Simulation summary

| crystal | space group | functional | result |
|---|---|---|---|
| Y6PtSe3S2 | #12 | DFT-r2SCAN | energy above hull 14 meV/atom; cohesive energy 5.66 eV/atom; states at Fermi level 0.45 per eV per atom; unenhanced Sommerfeld coefficient 12.8 mJ/(mol K²); density 6.11 g/cm³; formation energy with spin-orbit coupling -2.002 eV/atom |
| NiSiAsO | #129 | DFT-r2SCAN | energy above hull 782 meV/atom; cohesive energy 4.33 eV/atom; states at Fermi level 0.49 per eV per atom; unenhanced Sommerfeld coefficient 4.68 mJ/(mol K²); density 5.39 g/cm³ |
| K2CrPuS4 | #10 | DFT-r2SCAN | energy above hull 78 meV/atom; cohesive energy 4.08 eV/atom; states at Fermi level 0.04 per eV per atom; unenhanced Sommerfeld coefficient 0.64 mJ/(mol K²); density 4.35 g/cm³; formation energy with spin-orbit coupling -1.545 eV/atom |
| Hf2TiCo2Si3 | #63 | DFT-r2SCAN | energy above hull 23 meV/atom; cohesive energy 5.90 eV/atom; states at Fermi level 0.57 per eV per atom; unenhanced Sommerfeld coefficient 10.80 mJ/(mol K²); density 8.65 g/cm³; formation energy with spin-orbit coupling -0.791 eV/atom |
| YMgPtZn | F-43m | DFT-r2SCAN | energy above hull 103 meV/atom; cohesive energy 3.96 eV/atom; states at Fermi level 0.50 per eV per atom; unenhanced Sommerfeld coefficient 4.68 mJ/(mol K²); density 8.13 g/cm³; formation energy with spin-orbit coupling -0.703 eV/atom |
| Sc3Mg3Co | #227 | DFT-r2SCAN | energy above hull 114 meV/atom; cohesive energy 3.17 eV/atom; states at Fermi level 0.97 per eV per atom; unenhanced Sommerfeld coefficient 16.03 mJ/(mol K²); density 2.92 g/cm³ |
| SrBi2 | #63 | r2SCAN+rVV10 | energy above hull 0.0 meV/atom; cohesive energy 3.07 eV/atom; states at Fermi level 0.29 per eV per atom; unenhanced Sommerfeld coefficient 2.04 mJ/(mol K²); density 8.41 g/cm³; formation energy with spin-orbit coupling -0.727 eV/atom |
| Ti6NiAl2 | P-62m | DFT-r2SCAN | energy above hull 33 meV/atom; cohesive energy 4.75 eV/atom; states at Fermi level 0.96 per eV per atom; unenhanced Sommerfeld coefficient 20.34 mJ/(mol K²); density 4.57 g/cm³ |